Computed values

## Sr2TiHfO6 [I4/m, tetragonal]
PBEsol results
unit cell volume: 252.5 Å³
number of formula units Z: 2
volume per atom: 12.62 Å³

## Li2Mg3Te4 [P-42m, tetragonal]
HSEsol results
unit cell volume: 264.2 Å³
number of atoms in the cell: 9

## BaAl2Se4 [I-4, tetragonal]
r²SCAN+rVV10 results
unit-cell volume (Z = 2): 409.9 Å³

## ullmannite-type IrBiTe
LDA results
cell volume: 269.5 Å³
number of atoms in the cell: 12

## Cs4CaNi3F12 [R-3m]
r2SCAN results
volume of the unit cell (hexagonal axes, Z = 3): 1004 Å³

## W2Al [I4/mcm, tetragonal]
PBEsol results
unit cell volume: 181.4 Å³
number of formula units Z: 4

## Hf4AuZn3 [Pmm2, orthorhombic]
r2SCAN results
unit cell volume (Z = 1): 147.9 Å³
volume per atom: 18.49 Å³

## InAl3N2As2 [P3m1]
vdW-DF3-opt1 results
unit-cell volume (8 atoms): 140.8 Å³

## KFe3(CO3)4 [C2, monoclinic]
r²SCAN+U results
cell volume (40 atoms): 432.8 Å³

## Zn3Cr3O8 [R-3m]
r²SCAN+U results
volume of the conventional unit cell (hexagonal axes, 42 atoms): 435.1 Å³

## La4SiO2 [Cmcm, orthorhombic]
r2SCAN results
unit cell volume (28 atoms): 635.9 Å³

## Th2OsSn [P4/mmm]
r²SCAN+rVV10 results
volume of the unit cell: 99.88 Å³
number of formula units Z: 1
volume per atom: 24.97 Å³

## Rh3Al4 [C2/m, monoclinic]
PET-MAD-S 1.6 (machine-learned potential) results
conventional cell volume: 204.9 Å³
number of atoms in the cell: 14

## Cu2GaAl2 [P-3m1, trigonal]
r2SCAN results
conventional cell volume: 73.10 Å³
number of formula units Z: 1

## RbKSe [F-43m]
r2SCAN results
volume of the unit cell: 489.8 Å³
number of formula units Z: 4
volume per atom: 40.82 Å³

## Mn3SeO8 [P2, monoclinic]
SevenNet-l3i5 (machine-learned potential) results
remark: not the ground state
unit cell volume: 125.5 Å³
number of formula units Z: 1

## In2Ga3O7 [R-3m, rhombohedral]
r2SCAN results
unit cell volume (hexagonal axes): 886.3 Å³
number of formula units Z: 6

## Cs2AuAs [Cmcm, orthorhombic]
PET-MAD-S 1.6 (machine-learned potential) results
unit cell volume: 596.1 Å³
number of formula units Z: 4

## Au4PbBi [F-43m]
PBE results
unit cell volume (24 atoms): 535.8 Å³
volume per atom: 22.32 Å³

## Hf4MnZn3 [P4/mmm, tetragonal]
r2SCAN results
unit cell volume (8 atoms): 137.4 Å³

## 2H-BaMnO3 [P6_3/mmc, hexagonal]
HSE06 results
volume of the unit cell: 136.3 Å³
number of formula units Z: 2

## ZnSc3N2 [P6_3/mmc, hexagonal]
r2SCAN results
unit cell volume: 171.6 Å³
number of atoms in the cell: 12

## half-Heusler HfNiSi
PBEsol results
cell volume (12 atoms): 187.2 Å³

## La2AlRhO6 [R-3, rhombohedral]
r2SCAN results
unit cell volume (hexagonal axes): 349.8 Å³
number of atoms in the cell: 30
volume per atom: 11.66 Å³